First-principles data

At the r2SCAN+U level, Cs2Cu2Si8O19 (P21/m) shows a volume of the conventional unit cell of 993.2 Å³, a number of formula units Z of 2 and a volume per atom of 16.02 Å³.
According to r2SCAN+rVV10, tetragonal BaZnSb2 (No. 129) has a volume of the conventional unit cell of 238.1 Å³, a number of atoms in the cell of 8 and a volume per atom of 29.76 Å³.
According to PBE+U, orthorhombic AgFeVO4 (No. 74) has a volume of the conventional unit cell (Z = 4) of 346.9 Å³ and a volume per atom of 12.39 Å³.
According to DFT (r2SCAN), orthorhombic Ba3NiCu2 (No. 63) has a volume of the conventional unit cell (24 atoms) of 802.1 Å³.